Simulation summary

We ran r²SCAN+rVV10 shifted to the HSE06 gap on C$_{17}$H$_{13}$FN$_2$OS (P-1) and found that its n$_∞$ is 1.96, its electronic contribution to the dielectric constant is 3.84, its refractive index n (λ = 589 nm) is 2.15, its zero-frequency electronic birefringence Δn(0) is 0.500, its double refraction for 589 nm light is 0.833 and its lowest photon energy with direct absorption coefficient α$_{dir}$ ≥ 1 μm⁻¹ is 2.62 eV.
When DyAgZrS4 (Imma) is calculated with r²SCAN shifted to the HSE06 gap, the n$_∞$ is 2.68, the electronic contribution to the dielectric constant is 7.16, the refractive index n (λ = 589 nm) is 3.00, the zero-frequency electronic birefringence Δn(0) is 0.059, the double refraction for 589 nm light is 0.047 and the lowest photon energy with direct absorption coefficient α$_{dir}$ ≥ 1 μm⁻¹ is 1.70 eV.
When Cu2ICl3 (Pm) is calculated with r²SCAN+rVV10 shifted to the HSE06 gap, the n$_∞$ is 2.66, the electronic contribution to the dielectric constant is 7.08, the zero-frequency electronic birefringence Δn(0) is 1.580, the double refraction for 589 nm light is 3.669 and the lowest photon energy with direct absorption coefficient α$_{dir}$ ≥ 1 μm⁻¹ is 1.46 eV.
When Mg$_{30}$NiFeO$_{32}$ (P4/mmm) is calculated with r²SCAN+U shifted to the HSE06 gap, the n$_∞$ is 1.73, the electronic contribution to the dielectric constant is 2.99, the refractive index n (λ = 589 nm) is 1.75, the zero-frequency electronic birefringence Δn(0) is 0.000, the double refraction for 589 nm light is 0.000 and the Abbe no. is 55.
We ran r²SCAN+rVV10 shifted to the HSE06 gap on C$_{26}$H$_{16}$N$_8$O$_2$ (P-1) and found that its n$_∞$ is 2.28, its electronic contribution to the dielectric constant is 5.19, its refractive index n (λ = 589 nm) is 2.20, its zero-frequency electronic birefringence Δn(0) is 1.178, its double refraction for 589 nm light is 2.000 and its lowest photon energy with direct absorption coefficient α$_{dir}$ ≥ 1 μm⁻¹ is 0.92 eV.
We ran r²SCAN+rVV10 shifted to the HSE06 gap on LaGaSe$_2$ (P2$_1$/m) and found that its n$_∞$ is 3.42, its electronic contribution to the dielectric constant is 11.7, its refractive index n (λ = 589 nm) is 4.38, its zero-frequency electronic birefringence Δn(0) is 0.425, its double refraction for 589 nm light is 0.849 and its lowest photon energy with direct absorption coefficient α$_{dir}$ ≥ 1 μm⁻¹ is 1.55 eV.
We ran r²SCAN+rVV10 shifted to the HSE06 gap on XeF3 (P21/c) and found that its n$_∞$ is 1.74, its electronic contribution to the dielectric constant is 3.02, its refractive index n (λ = 589 nm) is 1.77, its zero-frequency electronic birefringence Δn(0) is 0.156, its double refraction for 589 nm light is 0.167 and its Abbe no. is 29.
We ran r²SCAN+rVV10 shifted to the HSE06 gap on CsI2Br (Pnma) and found that its n$_∞$ is 2.19, its electronic contribution to the dielectric constant is 4.78, its refractive index n (λ = 589 nm) is 2.41, its zero-frequency electronic birefringence Δn(0) is 0.737, its double refraction for 589 nm light is 1.059 and its Abbe no. is 5.3.